At the r²SCAN+rVV10 with HSE06 band edges level, CdBr2 on InSe shows a conduction band discontinuity ΔEc (positive if higher in the top layer) of 0.547 eV. At the r²SCAN+rVV10 level, P63mc CdS(11-20) on I41/a CaWO4(112) shows a work of separation of 0.676 J/m^2, a minimum interfacial distance of 2.29 angstrom and a dipole-induced potential shift at the interface of 0.0706 eV. According to r²SCAN+rVV10, the (100) surface of SnHgAg2Te2Se2 in C2 (top layer half a layer of Ag, then Te, from the bulk band edges) has a CBM depth below vacuum of 4.85 eV. At the r2SCAN meta-GGA level, Rh3LaSiB in Cmcm shows a formation energy of -0.86 eV per atom. According to r2SCAN meta-GGA, the (0001) surface of CaTiTeO6 in P312 (ending in half a plane of Ca over 3 O) has an isotropic part of the surface stress tensor (positive for tension) of -1.6 N/m. At the r2SCAN meta-GGA level, amorphous Fe–Co–B–P alloy (52 at.% Fe, 18 at.% Co, 8 at.% B and 22 at.% P) (remark: a learned potential made the glass; this method failed its lab check) shows a lattice thermal conductivity κL at 300 K of 0.79 W m⁻¹ K⁻¹. At the r2SCAN meta-GGA level, Nb2TiB6 in P6/mmm shows a spectral width of the indefinite-permittivity range of 0.00 eV and a mean imaginary dielectric constant ε₂ due to interband transitions at wavelengths of 800 to 2500 nm of 30. According to r2SCAN meta-GGA, Al2Ga8Ag in P4/mmm has a free-carrier plasma energy without interband screening of 9.05 eV, a smallest eigenvalue of the unscreened plasma frequency tensor of 7.16 eV, an energy of the lowest plasmon mode of 13.86 eV, a Q_LSP (−ε′/ε″) at 633 nm of 1.9, a solar absorptance αs (opaque) of 12 % and a luminous transmittance T_lum for a 10 nm thin film of 8 %. According to DFT-LDA, ordered Hf0.5Zr0.5Pd in Pmmm has a formation energy of -0.67 eV per atom. According to r²SCAN+U, AlMnBiO5 in Pbam has a splitting between the top valence band and the next same-spin band of 0.21 eV. At the r²SCAN+rVV10 level, C12H7NO3 in P-1 shows a ΔE_hull of 370 meV per atom, an E_coh of 5.40 eV per atom and a calculated density of 1.62 g cm⁻³. According to r²SCAN+rVV10 and r²SCAN, MgCd4Te5 in R3m has an electron Fröhlich coupling constant of 0.353, a polaron binding energy for electrons of 7.9 meV, an electron effective mass including polaronic renormalisation of 0.12 m₀, a hole Fröhlich coupling constant of 0.840, a hole polaron binding energy of 19 meV and an effective LO phonon energy ħω_LO of 22 meV.